DFT results

crystal; space group; method; valence-band spin-splitting energy [meV]; SOC-induced conduction-band spin splitting [meV]
KHClF; No. 46; r2SCAN + SOC; 1; 0.00